DFT results

We ran r²SCAN on Co2CrTi3 (Cmmm) and found that its formation enthalpy is -0.2 eV atom⁻¹. We ran RPA@r2SCAN on AlCuTi2 (Pmmm) and found that its formation enthalpy is -0.2 eV atom⁻¹. We ran r²SCAN on Cd2Se3Te3Zn4 (P3m1) and found that its formation enthalpy is -0.6 eV atom⁻¹. When Ca2O8SnTi2 (C2/m) is calculated with GGA-PBEsol, the formation enthalpy is -2.9 eV atom⁻¹.